crystal; space group; theory; ab-plane effective electron mass [mₑ]; m_e* along c [mₑ]
Ba4Nb2WO12; R3m; DFT (r2SCAN); 1.0; 4.3